Computed values

## cubic IrIn8O8 (Fm-3m)
DFT-r2SCAN results
magnetization: 0.043 T
spin polarization P at the Fermi energy: -99 %

## hexagonal AuAg2Sr3Ba3 (P-62m)
DFT-r2SCAN results
magnetization: 0.040 T
spin polarization P at the Fermi energy: -10 %

## orthorhombic V5Sb (Cmmm)
DFT-r2SCAN results
magnetization: 0.084 T
spin polarization P at the Fermi energy: 6 %

## monoclinic IrY2GeSi (C2/m)
DFT-r2SCAN results
magnetization: 0.060 T
spin polarization P at the Fermi energy: 13 %